When n-type conduction in Ag$_2$Al$_2$SeTe$_3$ (C2, No. 5) is calculated with HSE06+SOC, the peak thermoelectric power factor per relaxation time at 600 K for a thermopower magnitude of 100 μV/K or more is 4.2 ×10¹⁰ W/(m K² s) and the peak thermoelectric power factor per relaxation time at 900 K for a thermopower magnitude of 100 μV/K or more is 8.7 ×10¹⁰ W/(m K² s).
We ran r2SCAN+rVV10, for the best-conducting or the mean polarisation on ScTe (P63/mmc) (remark: above a zero of ε1 at 2.07 eV that is too damped to count) and found that its lowest plasmon excitation energy (polarization-averaged or polarized along the best-conducting direction) is 16.64 eV.
When CrLiMo$_2$O$_8$ (P$\bar{1}$, No. 2) is calculated with HSE06, the calculated E$_g$ is 3.97 eV.
When electrons in Cu2CdSiSe3S (Cm) is calculated with r2SCAN+SOC (remark: The undoped crystal's own electrons and holes change the coefficient by 10 μV/K or more up to 10¹⁸ per cm³ at 900 K, and the second set's often at heavier doping and lower temperature too. Those values hang on the gap, and on giving electrons and holes the same relaxation time. r2SCAN usually makes a gap too narrow. HSE06 gives these bands a gap of 1.64 eV), the thermopower S with 1e+18 carriers/cm³ at 600 K is -339 μV/K, the thermopower S with 1e+19 carriers/cm³ at 600 K is -160 μV/K and the thermopower S with 1e+20 carriers/cm³ at 600 K is -56 μV/K.
When As$_4$CrMg$_5$ (C2/m, No. 12) is calculated with r2SCAN+rVV10, the atomic volume is 21.0 Å³/atom.
When AgGa$_2$Nb (P4/mmm, No. 123) is calculated with r2SCAN, the 4p orbital population per Ga atom (occupied states) is 2.2 and the gallium 4p band centre (filled states only, Fermi level at zero) is -3.97 eV.
We ran r2SCAN on an isolated La impurity in distrontium rhodate (Sr$_2$RhO$_4$) (I4$_1$/acd, No. 142) (remark: it replaces Sr; with a chemical potential of -5.07 eV for the replaced atom) and found that its solution energy relative to the elemental solute is -7.72 eV.
We ran SevenNet-0 (machine-learned potential) on Cr3Au (Pm-3n) and found that its atomic volume is 13.6 Å³/atom.
When C$_{11}$H$_{20}$N$_2$O (P2$_1$, No. 4) is calculated with r2SCAN+rVV10, the average Bader volume per C atom is 7.6 Å³, the average Bader volume per H atom is 6.6 Å³, the average Bader volume per O atom is 16.6 Å³ and the average Bader volume per N atom is 11.0 Å³.
When As$_2$Se$_6$Te (C2/m, No. 12) is calculated with r2SCAN+rVV10, the As 4s contribution to N(E$_F$) in states per eV per As atom is 0.23, the As 4p contribution to N(E$_F$) in states per eV per As atom is 0.037, the Te 5s contribution to N(E$_F$) in states per eV per Te atom is 0.12, the Te 5p contribution to N(E$_F$) in states per eV per Te atom is 0.059 and the Se 4p contribution to N(E$_F$) in states per eV per Se atom is 0.51.
When AgCeEuTe$_3$ (Cmcm, No. 63) is calculated with r2SCAN+rVV10, the energy above hull (E$_{hull}$) is 10 meV/atom, the cohesive energy is 4.31 eV/atom, the theoretical density is 6.89 g/cm^3 and the SOC-corrected formation energy is -1.371 eV/atom.
When AcCdKSe$_3$ (P2$_1$/m, No. 11) is calculated with r2SCAN+rVV10, the mean Bader effective charge Q$_B$ of K is 0.83 e, the mean Bader effective charge Q$_B$ of Cd is 0.68 e, the mean Bader effective charge Q$_B$ of Ac is 2.00 e and the mean Bader effective charge Q$_B$ of Se is -1.17 e.
When potassium nickel trichloride (KNiCl$_3$) (P6$_3$/mmc, No. 194) is calculated with r2SCAN+U shifted to the HSE06 gap, the refractive index in the long-wavelength limit is 1.74, the high-frequency dielectric constant is 3.02, the refractive index at 589 nm is 1.77, the optical anisotropy Δn in the long-wavelength limit is 0.033, the birefringence Δn at 589 nm is 0.037 and the Abbe's number is 35.
When an orthorhombic Bi$_2$TeO$_6$(010)/t-HfO$_2$(100) stack is calculated with r2SCAN+rVV10 with HSE06 band edges, the band offset VBM(film) − VBM(substrate) is 0.771 eV and the band offset CBM(film) − CBM(substrate) is -2.57 eV.
When AgNaO (I4/mmm, No. 139) is calculated with r2SCAN, the maximum phonon frequency is 558 cm^-1, the highest Γ-point LO phonon wavenumber is 551 cm^-1, the average phonon wavenumber is 237 cm^-1, the θ$_D$ (from mean phonon frequency) is 455 K, the largest phonon DOS gap is 33 cm^-1 and the vibrational energy at 0 K is 44.1 meV/atom.
When a-AsSbTeSe (atomic ratio As:Sb:Te:Se = 22:30:17:31) is calculated with r2SCAN with HSE06's shift (remark: a learned potential made the glass; this method failed a lab check: Tauc gap, between like materials), the calculated Tauc gap energy E$_T$ is 0.927 eV.
We ran r2SCAN on N$_2$O$_3$Zr$_3$ (Cmcm, No. 63) (calculated at 600 K) and found that its phonon frequency below which 50% of the heat is carried for a grain size of 100 nm is 96 cm^-1 and its phonon frequency below which 90% of the heat is carried for a grain size of 100 nm is 307 cm^-1.
When PbAlCl5 (C2/c) is calculated with HSE06, the calculated E$_g$ is 4.05 eV.
We ran r2SCAN on Al$_2$FeInRh$_4$ (P4/mmm, No. 123) (remark: not the ground state) and found that its polycrystalline shear wave velocity is 2.937 km/s and its elastic Debye temperature θ$_D$ is 405.3 K.
We ran HSE06 on a substitutional F impurity at the Te site (F$_\text{Te}$) in B3 magnesium telluride (remark: further charges may be stable) and found that its (−/+) thermodynamic transition level above the valence band edge is 2.45 eV and its (−/+) thermodynamic transition level below the conduction band edge is 0.88 eV.
We ran r2SCAN on the (40$\bar{1}$) facet of HfMo$_2$Nb$_6$ (C2/m, No. 12) and found that its work function φ is 3.75 eV.
When KSrBr3 (R-3) is calculated with r2SCAN+rVV10, the formation energy per atom is -2.22 eV/atom.
When Ba$_2$N$_3$W (P$\bar{1}$, No. 2) (calculated at 300 K) is calculated with r2SCAN, the grain-interior phonon thermal conductivity parallel to a at 100 nm grain size is 1.7 W/m-K, the intragranular κ$_{lat}$ along the b axis (grain size 100 nm) is 1.8 W/m-K and the c-axis lattice thermal conductivity of a single 100 nm grain is 2.1 W/m-K.
When Co$_2$Ir$_3$Ni (Cmmm, No. 65) is calculated with r2SCAN+SOC, the μ$_{orb}$ of Ni (spins ∥ b) is -0.011 μB.
We ran r2SCAN on Ba$_2$IrLaO$_6$ (Fm$\bar{3}$m, No. 225) and found that its 5d orbital population per Ir atom (occupied states) is 6.2, its iridium 5d band centre (filled states only, Fermi level at zero) is -4.65 eV, its 2p orbital population per O atom (occupied states) is 4.9 and its oxygen 2p band centre (filled states only, Fermi level at zero) is -3.50 eV.
When orthorhombic Pd$_3$S(111) on top of cubic CdS(100) is calculated with r2SCAN+rVV10, the shortest interatomic distance across the interface is 2.32 Å and the interfacial dipole shift is 0.0877 eV.
When Al$_{11}$La$_6$NbO$_{28}$ (C2, No. 5) is calculated with HSE06, the calculated E$_g$ is 5.14 eV.
We ran r2SCAN+rVV10 on Br$_4$Fr$_4$Rb (I4/m, No. 87) and found that its total spin mag. moment incl. SO coupling is 0.95 μB per formula unit.
When Cr$_5$Ge$_3$ (I4/mcm, No. 140) is calculated with r2SCAN+rVV10, the atomization energy per atom is 3.89 eV/atom.
We ran r2SCAN on Ti2IrAl (F-43m) and found that its ε$_2$ at 0.5 eV excluding the intraband (Drude) term is 27, its ε$_2$ at 0.75 eV excluding the intraband (Drude) term is 6.4, its ε$_2$ at 1 eV excluding the intraband (Drude) term is 1.1, its ε$_2$ at 1.25 eV excluding the intraband (Drude) term is 4.1, its ε$_2$ at 1.5 eV excluding the intraband (Drude) term is 14 and its ε$_2$ at 2 eV excluding the intraband (Drude) term is 33.
When Mo$_{12}$PtSi$_3$ (Pmmm, No. 47) is calculated with r2SCAN, the bare conduction-electron plasma energy E$_p$ is 3.81 eV, the lowest of the three principal unscreened plasma energies is 2.88 eV, the energy of the lowest-lying plasmon is 23.40 eV, the plasmonic quality factor −ε$_1$/ε$_2$ at 633 nm is 0.04, the solar absorptance α$_s$ (opaque) is 35 % and the T$_{lum}$ (film thickness 10 nm) is 12 %.
When a substitutional Hg impurity at the Ag site (Hg$_\text{Ag}$) in AgAsSe$_4$Tl$_2$ (P1, No. 1) (1 out of 4) is calculated with HSE06, the calculated largest gap near E$_F$ is 1.443 eV and the calculated E$_{LUMO}$ − E$_{HOMO}$ is 0.000 eV.